DFT results

r2SCAN+rVV10 gives GeAs4Te7 (P-3m1) a volumetric elastic modulus of 32 GPa.

DFT (r2SCAN) predicts that Ba4Nb2O9 (P-3m1) has a volumetric elastic modulus of 84 GPa.